Calculated properties

3R-CuCrO<sub>2</sub>(1-102)/cubic LaP(100) heterojunction | r2SCAN+rVV10 with HSE06 band edges | valence band step from the substrate to the film: -1.28 eV | conduction band step from the substrate to the film: 1.91 eV
InGa5NPBi4 (space group Pmm2), on the lattice of InGa5NPSb4 | MACE-MPA-0 (machine-learned potential) (remark: without LO-TO splitting) | maximum zone-center phonon frequency (no LO-TO splitting): 495 cm-1
cubic EuF<sub>2</sub>, temperature: 300 | Boltzmann equation in the hybrid HSE06 | mode-averaged relative phonon linewidth ⟨Γ/ω⟩ (HSE06 + BTE, 300 K): 4.74 % | relative coherence contribution to the lattice thermal conductivity at room temperature (BTE, HSE06): 4.03 %
Na<sub>5</sub>SnP<sub>3</sub> (space group P2<sub>1</sub>/c) | r2SCAN meta-GGA | vibrational contribution to the free energy at 50 K: 31 meV per atom | vibrational contribution to the free energy at 100 K: 27 meV per atom | vibrational contribution to the free energy at 200 K: 8 meV per atom | vibrational contribution to the free energy at 298 K: -22 meV per atom | vibrational contribution to the free energy at 600 K: -157 meV per atom | vibrational contribution to the free energy at 1000 K: -395 meV per atom
Pt<sub>2</sub>As (space group C2/m) | r2SCAN meta-GGA | mean Bader effective charge Q<sub>B</sub> of Pt: -0.23 e | mean Bader effective charge Q<sub>B</sub> of As: 0.46 e
K<sub>3</sub>AgMn<sub>2</sub>Cl<sub>8</sub> (space group P-3m1) | r2SCAN+U+rVV10 | maximum sphere-projected spin moment: 4.26 μ_B
C<sub>16</sub>H<sub>18</sub>ClNO<sub>2</sub> (space group P2<sub>1</sub>) | r2SCAN+rVV10 shifted to the HSE06 gap | static refractive index n(0): 1.72 | optical permittivity ε<sub>opt</sub>: 2.97 | index of refraction at 589 nm: 1.76 | long-wavelength birefringence: 0.223 | birefringence value (Δn) at λ = 589 nm: 0.246 | Abbe number: 29
Zr<sub>5</sub>Ge<sub>4</sub> (space group P6<sub>3</sub>/mcm) | r2SCAN meta-GGA | elastic modulus c<sub>11</sub>: 256 GPa | elastic modulus c<sub>12</sub>: 78.3 GPa | elastic modulus c<sub>13</sub>: 69.9 GPa | elastic modulus c<sub>33</sub>: 224 GPa | elastic modulus c<sub>44</sub>: 83.6 GPa
Zr<sub>2</sub>OsPdSb<sub>2</sub> (space group I-42d) | r2SCAN meta-GGA | E above hull: 0.0 meV per atom | E<sub>coh</sub> per atom: 5.60 eV/atom | crystal density: 9.38 g/cm³ | formation energy per atom including spin-orbit coupling: -0.814 eV/atom
Co<sub>4</sub>InO<sub>8</sub> (space group C2/m) | r2SCAN+U | shear modulus G: 77.4 GPa | elastic modulus: 196 GPa | Poisson's ratio σ: 0.27 | crystal density: 5.71 g/cm³ | B: 133 GPa | A<sub>U</sub>: 1.2
Ta<sub>2</sub>IrS<sub>6</sub> (space group C2/m) | r2SCAN+rVV10 | interband contribution to ε<sub>2</sub> at 0.5 eV: 11 | interband contribution to ε<sub>2</sub> at 0.75 eV: 8.1 | interband contribution to ε<sub>2</sub> at 1 eV: 3.4 | interband contribution to ε<sub>2</sub> at 1.25 eV: 5.7 | interband contribution to ε<sub>2</sub> at 1.5 eV: 5.7 | interband contribution to ε<sub>2</sub> at 2 eV: 5.7
MgAg<sub>2</sub>Zn (space group I-4m2) | r2SCAN meta-GGA | Ag 4d orbital occupancy per atom: 9.9 | band center ε_4d − E<sub>F</sub> of occupied Ag states: -5.34 eV | Zn 3d orbital occupancy per atom: 10 | band center ε_3d − E<sub>F</sub> of occupied Zn states: -7.68 eV